Calculations on Ti4Zn5 (I4/mmm, #139) with r2SCAN meta-GGA yield an E_above_hull of 86 meV/atom, a cohesive energy of 3.09 eV/atom, a N(E_F) of 0.40 per eV per atom, a band-structure Sommerfeld coefficient γ_band of 8.46 mJ/(mol K²) and a volumetric mass density of 6.23 g/cm3.
Calculations on SrMg4Ge2 (P42/mnm, #136) with r2SCAN meta-GGA yield an E_above_hull of 34 meV/atom, a cohesive energy of 2.73 eV/atom, a N(E_F) of 0.33 per eV per atom, a band-structure Sommerfeld coefficient γ_band of 5.46 mJ/(mol K²) and a volumetric mass density of 3.41 g/cm3.
With PBEsol+DMFT, we obtain for MoNi3 (Pm-3m, #221) an electronic specific-heat coefficient γ of 36.164 mJ/(mol K²).
With r2SCAN meta-GGA, we obtain for ZrNbNi (P21/m, #11) an E_above_hull of 84 meV/atom, a cohesive energy of 5.81 eV/atom, a N(E_F) of 0.60 per eV per atom, a band-structure Sommerfeld coefficient γ_band of 4.23 mJ/(mol K²) and a volumetric mass density of 7.82 g/cm3.
Calculations on MoAlGe (P3212) with r2SCAN meta-GGA yield an E_above_hull of 0.0 meV/atom, a cohesive energy of 4.63 eV/atom, a N(E_F) of 0.65 per eV per atom, a band-structure Sommerfeld coefficient γ_band of 4.59 mJ/(mol K²) and a volumetric mass density of 7.26 g/cm3.
Calculations on InZr4S8 (R-3m, #166) with r2SCAN+rVV10 yield an E_above_hull of 26 meV/atom, a cohesive energy of 5.58 eV/atom, a N(E_F) of 0.30 per eV per atom, a band-structure Sommerfeld coefficient γ_band of 9.1 mJ/(mol K²) and a volumetric mass density of 3.78 g/cm3.
Calculations on Ba8GaGe2 (C2/m, #12) with r2SCAN meta-GGA yield an E_above_hull of 50 meV/atom, a cohesive energy of 2.84 eV/atom, a N(E_F) of 0.28 per eV per atom, a band-structure Sommerfeld coefficient γ_band of 7.4 mJ/(mol K²) and a volumetric mass density of 4.62 g/cm3.
With r2SCAN meta-GGA, we obtain for La6Rh3Pt (P21/m, #11) an E_above_hull of 17 meV/atom, a cohesive energy of 5.33 eV/atom, a N(E_F) of 0.72 per eV per atom, a band-structure Sommerfeld coefficient γ_band of 17.0 mJ/(mol K²), a volumetric mass density of 7.67 g/cm3 and a DFT+SOC formation energy of -0.764 eV/atom.
With r2SCAN meta-GGA, we obtain for HfZrNi2Cu2In2 (P-4m2, #115) an E_above_hull of 9 meV/atom, a cohesive energy of 4.60 eV/atom, a N(E_F) of 0.38 per eV per atom, a band-structure Sommerfeld coefficient γ_band of 7.20 mJ/(mol K²), a volumetric mass density of 9.86 g/cm3 and a DFT+SOC formation energy of -0.362 eV/atom.
Calculations on Zr2Co2Ni (Immm, #71) with r2SCAN meta-GGA yield an E_above_hull of 126 meV/atom, a cohesive energy of 5.31 eV/atom, a N(E_F) of 0.93 per eV per atom, a band-structure Sommerfeld coefficient γ_band of 10.95 mJ/(mol K²) and a volumetric mass density of 7.90 g/cm3.
With PBEsol+DMFT, we obtain for CaPdPtGe2 (P4/nmm) an electronic specific-heat coefficient γ of 5.150 mJ/(mol K²).
With r2SCAN+rVV10, harmonic, at constant volume, we obtain for TlTeF5 (Pnma, #62) a molar heat capacity at constant volume at 298 K (harmonic, r²SCAN) of 152.6 J/(mol K).